DFT results

We ran HSE06 on Cr₃Ge [Pm-3n, no. 223] (under biaxial strain of -1.5% in the (111) plane) and found that its DOS within ~0.2 eV of EF is 0.531 states/eV per atom, its elastic strain energy is 8.227 meV/atom and its average in-plane stress (tensile positive) is -7.791 GPa.
We ran rMS-RPBEl on Y₂NiMg [P4/mmm, no. 123] and found that its DOS within ~0.2 eV of EF is 0.705 states/eV per atom.
When a two-dimensional crystal of Ti₂PS₂ [R-3m, no. 166] (layer count 2) is calculated with r²SCAN, the DOS within ~0.2 eV of EF is 0.465 states/eV per atom.
When Y2Co5P2 [P4/mmm] is calculated with TM (remark: doubtful), the DOS within ~0.2 eV of EF is 0.435 states/eV per atom.